Task: estimate the HSEsol result for MgAl2O4 (space group R3m) (-3.6% uniaxial strain along [11-20]).
Answer: mean electron effective mass 0.43 electron masses

Q: What does LDA give for La2Se2HF (space group P-6m2)?
A: The mean electron effective mass is 0.39 electron masses.